Calculated properties

Formula; Space group; Functional; DOS(EF) [per eV per atom]
cubic Ti6PtSb; Pm-3, #200; r2SCAN; 0.74
Ni4Zn; R-3m; r2SCAN; 1.00
rhombohedral Ni3In2Se2; R-3m, #166; r2SCAN; 0.53
tetragonal Pr2BiN; P4/nmm, #129; r2SCAN+rVV10; 0.13
AuTeSe; P3m1; r2SCAN+rVV10; 0.42
orthorhombic Cr2FeIr3; Cmmm, #65; r2SCAN; 0.64
Sc3Rh2Pd; P4/mmm; r2SCAN; 0.41
orthorhombic V5Fe6Ga; Immm, #71; r2SCAN; 0.98
cubic Ti2FeCu; Fm-3m, #225; r2SCAN; 0.70
tetragonal Sr2CaGe2; P4/mbm, #127; r2SCAN; 0.64
monoclinic Sr4IrIn; C2/c, #15; r2SCAN; 0.41
hexagonal Hf4SnGeN2; P-6m2, #187; r2SCAN; 0.36
Nb2AuB2; Cmmm; r2SCAN; 0.35
orthorhombic Zr6MnRu5; Immm, #71; r2SCAN; 0.26
orthorhombic Ti5MnFe6; Immm, #71; r2SCAN; 0.86
tetragonal Ba2SbAs2; P4/mbm, #127; r2SCAN+rVV10; 0.56
hexagonal Nb2CoGa3; P63/mmc, #194; r2SCAN; 0.44
tetragonal Y2Pt9Ge; P4/mmm, #123; r2SCAN; 0.52
tetragonal Sc5NiRu4; P4/mmm, #123; r2SCAN; 0.51
tetragonal Sc3Rh5Si2; P4/mbm, #127; r2SCAN; 0.26
cubic RuIrGaSi; F-43m, #216; r2SCAN; 0.14
tetragonal FeNiP; P4/nmm, #129; r2SCAN; 0.29
tetragonal PdPt3Zn4; I4/mmm, #139; r2SCAN; 0.19
trigonal Mo3Mn8Ru; P3m1, #156; r2SCAN; 0.87